First-principles data

GGA-PBEsol gives Ca4AgSnN2 (space group #38) an enthalpy of formation of -0.76 eV per atom.
r2SCAN+rVV10 predicts that orthorhombic LaFeO3 (110)/hexagonal MoSe2 (0001) has an ideal work of separation of 0.375 J/m², a closest atomic contact across the interface of 3.16 Å and a potential step due to the interface dipole of -0.0865 eV.
PET-MAD-S 1.6 (machine-learned potential) gives KNaSrSn (space group F-43m) an enthalpy of formation of -0.39 eV per atom.
SOGGA11 predicts that SrPdO3 (space group #12) (+2% biaxial strain in the (010) plane, other dimensions held) has an average high-frequency dielectric constant of 5.253 and a zero-frequency electronic refractive index (directional average) of 2.292.
GGA-PBEsol predicts that YRuO3 (space group Pnma) (+0.8% biaxial strain in the (010) plane) (remark: without LO-TO splitting) has a highest Γ-point phonon frequency of 596 cm⁻¹.
HISS predicts that TaCoSe5 (space group #63) (+1.5% uniaxial strain along [100]) has a mean density of states in a window of roughly ±0.4 eV centred on E_F of 0.320 states/eV per atom.
GGA-PBEsol predicts that Ba2Au2Ag2Sn3Ge (space group #5) (remark: doubtful: the cell and its end members may not have kept one structure) has an enthalpy of mixing ΔH_mix from the I-4m2 end members BaAuAgGe2 and BaAuAgSn2 of -9.335 meV atom⁻¹.
r²SCAN gives Au6ZnGe (space group #139) a free-carrier plasma energy without interband screening of 6.46 eV, a lowest principal unscreened plasma frequency of 5.68 eV, a plasmonic quality factor −ε_1/ε_2 at 633 nm of 1.1, a solar absorptance at zero transmittance of 27 %, a visible light transmission (VLT) through a 10 nm film of 30 % and a hyperbolic bandwidth of 0.00 eV.